formula, space group, theory, result
orthorhombic intermetallic Sc3Zr13, #38, DFT (r2SCAN), cell volume V 754.9 Å³; number of formula units Z 2; volume per atom 23.59 Å³
AcVO4, I41/amd, DFT (r2SCAN), cell volume V 392.2 Å³; number of atoms in the cell 24; volume per atom 16.34 Å³
rhombohedral Li2CdSnBr6 (lithium cadmium tin bromide), #146, MACE-MPA-0 (machine-learned potential), "cell volume V (hexagonal axes, Z = 3) 856.9 Å³"
CsCl-type ScCu, -, DFT (r2SCAN), cell volume V 33.93 Å³; number of formula units Z 1
orthorhombic TaMoGe2Si2, #38, r2SCAN+SOC, cell volume V (12 atoms) 177.0 Å³
BaSr3Mg4, Im-3m, vdW-DF3-opt2, cell volume V 585.5 Å³; number of formula units Z 2
orthorhombic CaHP, #62, optB86b-vdW, cell volume V 207.2 Å³; number of atoms in the cell 12
ScAl3N4, P3m1, DFT (PBE), cell volume V 93.13 Å³; number of atoms in the cell 8
triclinic C38H40Cl6N6O2S2, #2, rVV10, cell volume V 995.0 Å³; number of formula units Z 1; volume per atom 10.59 Å³
tetragonal Sr2TiPbO6 (strontium titanium lead oxide), #87, DFT (PBEsol), cell volume V 263.5 Å³; number of formula units Z 2
Os9O10, P-1, DFT (PBEsol), cell volume V (19 atoms) 215.5 Å³
monoclinic Cu4Hg2Si2Te3S5, #6, hybrid DFT (HSE06), cell volume V 361.6 Å³; number of atoms in the cell 16; volume per atom 22.60 Å³
triclinic V8O6(OH)10S, #2, DFT (r2SCAN), cell volume V 330.8 Å³; number of atoms in the cell 35; volume per atom 9.450 Å³
Y2MgPo4, Pnma, r2SCAN+rVV10, cell volume V 1037 Å³; number of atoms in the cell 28
cubic intermetallic W3Be, #223, DFT (PBE), cell volume V (Z = 2) 116.3 Å³
LiCu2, P-3m1, DFT (PBE), cell volume V (3 atoms) 37.69 Å³